First-principles data

At the AM05 level, MgS (R3m) shows a unit cell volume (hexagonal axes) of 409.6 Å³ and a number of atoms in the cell of 18.
At the r²SCAN level, Tl4CaO3 (C2/m) shows a unit cell volume of 691.2 Å³ and a number of atoms in the cell of 32.